{"compound": "tetragonal Fr2NiH4", "space_group": "P42/mnm", "method": "r2SCAN", "valence-band separation Ev1 − Ev2 [eV]": 0.00}
{"compound": "Cs3Ag3As2", "space_group": "R-3m", "method": "r²SCAN+rVV10", "valence-band separation Ev1 − Ev2 [eV]": 0.07}